Electrons in Cu3AsSeS3 in Cm was studied in r2SCAN with spin–orbit coupling (remark: The undoped crystal's own electrons and holes change the coefficient by 10 μV/K or more up to 10²⁰ per cm³ at 300 K, up to 10²⁰ at 600 K and up to 10²¹ at 900 K, and the second set's often at heavier doping and lower temperature too. Those values, of which some even have their sign reversed, hang on the overlap, and on giving electrons and holes the same relaxation time. r2SCAN can close a real gap. HSE06 gives these bands a gap of 0.39 eV), where its S (600 K, doping 1e+18 cm⁻³) equals 45 uV/K, its S (600 K, doping 1e+19 cm⁻³) equals 43 uV/K, its S (600 K, doping 1e+20 cm⁻³) equals 21 uV/K and its S (600 K, doping 1e+21 cm⁻³) equals -57 uV/K.
Within r2SCAN with spin–orbit coupling, holes in KLaPdO3 in C2/m (remark: The undoped crystal's own electrons and holes change the coefficient by 10 μV/K or more up to 10¹⁹ per cm³ at 600 K and up to 10²⁰ at 900 K, and the second set's often at heavier doping and lower temperature too. Those values, of which some even have their sign reversed, hang on the gap, and on giving electrons and holes the same relaxation time. r2SCAN usually makes a gap too narrow. HSE06 gives these bands a gap of 2.19 eV) is found to have a S (600 K, doping 1e+18 cm⁻³) of -86 uV/K, a S (600 K, doping 1e+19 cm⁻³) of 549 uV/K, a S (600 K, doping 1e+20 cm⁻³) of 379 uV/K and a S (600 K, doping 1e+21 cm⁻³) of 184 uV/K.
Within r2SCAN with spin–orbit coupling, electrons as charge carriers in In2Se2S in I41md is found to have a S (600 K, doping 1e+18 cm⁻³) of -409 uV/K, a S (600 K, doping 1e+19 cm⁻³) of -219 uV/K and a S (600 K, doping 1e+20 cm⁻³) of -76 uV/K.
Within r2SCAN with spin–orbit coupling, electrons as charge carriers in Ba2GeTe2S2 in P21/m (remark: The undoped crystal's own electrons and holes change the coefficient by 10 μV/K or more up to 10¹⁸ per cm³ at 900 K, and the second set's often at heavier doping and lower temperature too. Those values hang on the gap, and on giving electrons and holes the same relaxation time. r2SCAN usually makes a gap too narrow. HSE06 gives these bands a gap of 1.49 eV) is found to have a S (600 K, doping 1e+18 cm⁻³) of -566 uV/K, a S (600 K, doping 1e+19 cm⁻³) of -370 uV/K, a S (600 K, doping 1e+20 cm⁻³) of -188 uV/K and a S (600 K, doping 1e+21 cm⁻³) of -57 uV/K.
Within HSE06 with spin–orbit coupling, electrons as charge carriers in Ba5Hf4S13 in I4/mmm is found to have a S (600 K, doping 1e+18 cm⁻³) of -484 uV/K, a S (600 K, doping 1e+19 cm⁻³) of -287 uV/K and a S (600 K, doping 1e+20 cm⁻³) of -110 uV/K.
Electrons as charge carriers in ZnAlBS4 in I-4 was studied in r2SCAN with spin–orbit coupling, where its S (600 K, doping 1e+18 cm⁻³) equals -567 uV/K, its S (600 K, doping 1e+19 cm⁻³) equals -374 uV/K, its S (600 K, doping 1e+20 cm⁻³) equals -210 uV/K and its S (600 K, doping 1e+21 cm⁻³) equals -87 uV/K.
Electrons as charge carriers in c-Na3PSe4 was studied in HSE06 with spin–orbit coupling, where its S (600 K, doping 1e+18 cm⁻³) equals -496 uV/K, its S (600 K, doping 1e+19 cm⁻³) equals -300 uV/K and its S (600 K, doping 1e+20 cm⁻³) equals -126 uV/K.
Electrons in Ca2Zn2As3 in C2/m was studied in HSE06 with spin–orbit coupling, where its S (600 K, doping 1e+18 cm⁻³) equals -541 uV/K, its S (600 K, doping 1e+19 cm⁻³) equals -346 uV/K, its S (600 K, doping 1e+20 cm⁻³) equals -164 uV/K and its S (600 K, doping 1e+21 cm⁻³) equals -32 uV/K.
Within r2SCAN with spin–orbit coupling, hole carriers in delafossite AgInO2 in R-3m (remark: The undoped crystal's own electrons and holes change the coefficient by 10 μV/K or more up to 10¹⁸ per cm³ at 600 K and up to 10¹⁹ at 900 K, and the second set's often at heavier doping and lower temperature too. Those values, of which some even have their sign reversed, hang on the gap, and on giving electrons and holes the same relaxation time. r2SCAN usually makes a gap too narrow. HSE06 gives these bands a gap of 1.61 eV) is found to have a S (600 K, doping 1e+18 cm⁻³) of 687 uV/K, a S (600 K, doping 1e+19 cm⁻³) of 598 uV/K, a S (600 K, doping 1e+20 cm⁻³) of 400 uV/K and a S (600 K, doping 1e+21 cm⁻³) of 202 uV/K.
Within r2SCAN with spin–orbit coupling, hole carriers in TiSnO4 in Cm is found to have a S (600 K, doping 1e+18 cm⁻³) of 651 uV/K, a S (600 K, doping 1e+19 cm⁻³) of 453 uV/K, a S (600 K, doping 1e+20 cm⁻³) of 259 uV/K and a S (600 K, doping 1e+21 cm⁻³) of 96 uV/K.
Within HSE06 with spin–orbit coupling, hole carriers in BaGeTeO6 in P-31c is found to have a S (600 K, doping 1e+18 cm⁻³) of 831 uV/K, a S (600 K, doping 1e+19 cm⁻³) of 633 uV/K, a S (600 K, doping 1e+20 cm⁻³) of 435 uV/K and a S (600 K, doping 1e+21 cm⁻³) of 237 uV/K.
Within HSE06 with spin–orbit coupling, hole carriers in ZnAl2SeS3 in P1 is found to have a S (600 K, doping 1e+18 cm⁻³) of 739 uV/K, a S (600 K, doping 1e+19 cm⁻³) of 541 uV/K, a S (600 K, doping 1e+20 cm⁻³) of 345 uV/K and a S (600 K, doping 1e+21 cm⁻³) of 161 uV/K.
Electrons as charge carriers in Al10Si2O19 in Pm was studied in HSE06 with spin–orbit coupling, where its S (600 K, doping 1e+18 cm⁻³) equals -516 uV/K, its S (600 K, doping 1e+19 cm⁻³) equals -319 uV/K and its S (600 K, doping 1e+20 cm⁻³) equals -134 uV/K.
Within HSE06 with spin–orbit coupling, hole carriers in LiMg2Tl in Fm-3m is found to have a S (600 K, doping 1e+18 cm⁻³) of -12 uV/K, a S (600 K, doping 1e+19 cm⁻³) of -12 uV/K, a S (600 K, doping 1e+20 cm⁻³) of -12 uV/K and a S (600 K, doping 1e+21 cm⁻³) of -2 uV/K.
Within HSE06 with spin–orbit coupling, hole carriers in InSbO4 in P21/c is found to have a S (600 K, doping 1e+18 cm⁻³) of 685 uV/K, a S (600 K, doping 1e+19 cm⁻³) of 487 uV/K, a S (600 K, doping 1e+20 cm⁻³) of 294 uV/K and a S (600 K, doping 1e+21 cm⁻³) of 138 uV/K.
Hole carriers in CsAu3Se2 in P-3m1 was studied in r2SCAN with spin–orbit coupling, where its S (600 K, doping 1e+18 cm⁻³) equals 581 uV/K, its S (600 K, doping 1e+19 cm⁻³) equals 385 uV/K, its S (600 K, doping 1e+20 cm⁻³) equals 204 uV/K and its S (600 K, doping 1e+21 cm⁻³) equals 72 uV/K.
Within HSE06 with spin–orbit coupling, hole carriers in Sr2Ca(AsO4)2 in R-3m is found to have a S (600 K, doping 1e+18 cm⁻³) of 810 uV/K, a S (600 K, doping 1e+19 cm⁻³) of 612 uV/K, a S (600 K, doping 1e+20 cm⁻³) of 414 uV/K and a S (600 K, doping 1e+21 cm⁻³) of 222 uV/K.
Electrons as charge carriers in hexagonal LaBr3 was studied in HSE06 with spin–orbit coupling, where its S (600 K, doping 1e+18 cm⁻³) equals -613 uV/K, its S (600 K, doping 1e+19 cm⁻³) equals -416 uV/K and its S (600 K, doping 1e+20 cm⁻³) equals -228 uV/K.
Within r2SCAN with spin–orbit coupling, electrons in LiBiO2 in Ibam is found to have a S (600 K, doping 1e+18 cm⁻³) of -637 uV/K, a S (600 K, doping 1e+19 cm⁻³) of -439 uV/K, a S (600 K, doping 1e+20 cm⁻³) of -243 uV/K and a S (600 K, doping 1e+21 cm⁻³) of -72 uV/K.
Hole carriers in ordered Hf0.75Zr0.25S2 in R-3m was studied in r2SCAN with spin–orbit coupling (remark: The undoped crystal's own electrons and holes change the coefficient by 10 μV/K or more up to 10¹⁸ per cm³ at 900 K, and the second set's often at heavier doping and lower temperature too. Those values hang on the gap, and on giving electrons and holes the same relaxation time. r2SCAN usually makes a gap too narrow. HSE06 gives these bands a gap of 1.69 eV), where its S (600 K, doping 1e+18 cm⁻³) equals 682 uV/K, its S (600 K, doping 1e+19 cm⁻³) equals 484 uV/K, its S (600 K, doping 1e+20 cm⁻³) equals 287 uV/K and its S (600 K, doping 1e+21 cm⁻³) equals 109 uV/K.
Within r2SCAN with spin–orbit coupling, hole carriers in Er2MgGe2 in P4/mbm (remark: The undoped crystal's own electrons and holes change the coefficient by 10 μV/K or more up to 10²¹ per cm³ at 300 K, up to 10²¹ at 600 K and up to 10²¹ at 900 K, and the second set's often at heavier doping and lower temperature too. Those values hang on the overlap, and on giving electrons and holes the same relaxation time. r2SCAN can close a real gap. In the DFT code and without spin-orbit coupling, HSE06 gives these bands no gap) is found to have a S (600 K, doping 1e+18 cm⁻³) of 4 uV/K, a S (600 K, doping 1e+19 cm⁻³) of 4 uV/K, a S (600 K, doping 1e+20 cm⁻³) of 4 uV/K and a S (600 K, doping 1e+21 cm⁻³) of 3 uV/K.
Within r2SCAN with spin–orbit coupling, electrons as charge carriers in CaLu2O4 in Pnma is found to have a S (600 K, doping 1e+18 cm⁻³) of -565 uV/K, a S (600 K, doping 1e+19 cm⁻³) of -368 uV/K, a S (600 K, doping 1e+20 cm⁻³) of -181 uV/K and a S (600 K, doping 1e+21 cm⁻³) of -49 uV/K.
Within r2SCAN with spin–orbit coupling, electrons as charge carriers in Na2ZrSe3 in C2/m is found to have a S (600 K, doping 1e+18 cm⁻³) of -687 uV/K, a S (600 K, doping 1e+19 cm⁻³) of -490 uV/K, a S (600 K, doping 1e+20 cm⁻³) of -300 uV/K and a S (600 K, doping 1e+21 cm⁻³) of -137 uV/K.
Electrons as charge carriers in Bi2Sn2Se5 in P-3m1 was studied in r2SCAN with spin–orbit coupling (remark: The undoped crystal's own electrons and holes change the coefficient by 10 μV/K or more up to 10¹⁹ per cm³ at 300 K, up to 10²⁰ at 600 K and up to 10²⁰ at 900 K, and the second set's often at heavier doping and lower temperature too. Those values, of which some even have their sign reversed, hang on the gap, and on giving electrons and holes the same relaxation time. r2SCAN usually makes a gap too narrow. HSE06 gives these bands a gap of 0.14 eV), where its S (600 K, doping 1e+18 cm⁻³) equals 114 uV/K, its S (600 K, doping 1e+19 cm⁻³) equals 83 uV/K and its S (600 K, doping 1e+20 cm⁻³) equals -91 uV/K.